Computed values

| formula | symmetry | theory | remark | result |
|---|---|---|---|---|
| cubic cobalt diphosphide | #205 | r²SCAN | - | magnetic moment per formula unit 0.00 μB |
| orthorhombic Co₂Sn | #63 | r²SCAN | the magnetic order is undecided | magnetic moment per formula unit 2.69 μB |
| monoclinic Li₅Fe₄O₉ | #12 | r2SCAN+U | - | net moment per formula unit 1.00 μB |
| rhombohedral MgSc₂Te₄ | #166 | r2SCAN+rVV10 | - | net magnetic moment 0.00 μB per formula unit |
| rhombohedral Li₆Mn₂ON₂S | #160 | r²SCAN | - | magnetic moment 0.00 μB/formula unit |
| monoclinic Cs₃Ag₃C₁₆Cl₆ | #6 | r2SCAN+rVV10 | - | total magnetic moment 0.00 μB per formula unit |
| trigonal HfMoTeSe₃ | #164 | rev-vdW-DF2 | - | total magnetic moment per formula unit 0.00 μB |
| trigonal Zr₃Ru₂Pd | #164 | GGA-PBE | - | magnetic moment per formula unit 0.00 μB |
| BaFeCl4 | I4122 | r2SCAN+U+rVV10 | - | total spin moment 0.00 μB/formula unit |
| monoclinic MnF₂·2H₂O | #12 | r2SCAN+U+rVV10 | - | total spin moment 0.00 μB per formula unit |
| cubic Li₂PtAl | #216 | r²SCAN | - | net moment per formula unit 0.00 μB |
| rhombohedral RbLiSn₂O₃ | #167 | r2SCAN+rVV10 | - | magnetic moment 0.00 μB/formula unit |
| Cu3HfTe3I | R3m | r2SCAN+rVV10 | - | M_tot per f.u. 0.00 μB |
| trigonal NiPt₂Zn₃Sb₃ | #156 | GGA-PBE | - | magnetic moment 0.00 μB/formula unit |
| rhombohedral La₈Te₃I₈ | #166 | r²SCAN | - | net moment 0.00 μB/formula unit |
| hexagonal Sc₃O₂S₂ | #187 | r²SCAN | - | total spin moment 0.00 μB/formula unit |
| defect chalcopyrite cadmium thiogallate | - | r²SCAN | - | total magnetic moment 0.00 μB per formula unit |
| triclinic C₂N₂Cl₄ | #2 | r2SCAN+D4 | - | magnetic moment 0.00 μB/formula unit |
| triclinic LaNbF₇ | #1 | r2SCAN+rVV10 | - | magnetic moment 0.00 μB per formula unit |
| trigonal Ba₂NiF₆ | #164 | HSE | other calculations of this phase find no net moment | magnetic moment per formula unit 2.00 μB |
| orthorhombic VReN₄H₄ | #51 | r2SCAN+rVV10 | - | magnetic moment 0.00 μB per formula unit |
| tetragonal Fe₄CuPd₂Ni | #123 | GGA-PBEsol | another spin order may be lower | total magnetic moment 12.22 μB per formula unit |
| triclinic La₄CuMn₃O₁₂ | #2 | r²SCAN | - | total spin moment 10.0 μB/formula unit |
| monoclinic FeCu₃Sb₄Te₄ | #6 | HSE | not the ground state | total magnetic moment 3.0 μB per formula unit |
| orthorhombic Gd₂LuSi₂H₄ | #65 | r²SCAN | - | magnetic moment 0.00 μB/formula unit |
| trigonal potassium lanthanum sulfide | #156 | GGA-PBE | - | magnetic moment 0.00 μB per formula unit |
| monoclinic CoPt₂Cu | #12 | r²SCAN | another spin order may be lower | magnetic moment 2.35 μB per formula unit |
| KHf2Se6 | Immm | r2SCAN+rVV10 | - | total magnetic moment 0.00 μB per formula unit |
| tetragonal Cu₈TlAl₂₇As₁₈Se₁₈ | #115 | r2SCANh | - | magnetic moment per formula unit 0.00 μB |
| trigonal Fe₆CSb₂ | #164 | r²SCAN | - | total spin moment 0.00 μB/formula unit |
| trigonal Pb₃Ga₄O₆(PO₄)₂ | #150 | r²SCAN | - | magnetic moment 0.00 μB per formula unit |
| cubic Tl₃SbS₄ | #217 | r2SCAN+rVV10 | - | magnetic moment per formula unit 0.00 μB |